| formula | symmetry | theory | electron effective mass m* along a direction tilted 25° from the reciprocal axis a* [m0] | electron effective mass along the b axis [m0] | electron effective mass along a direction 5° from [10−1] [m0] |
|---|---|---|---|---|---|
| CaMgAmNbO6 | Pc | r2SCAN meta-GGA | 4.5 | 4.7 | 20 |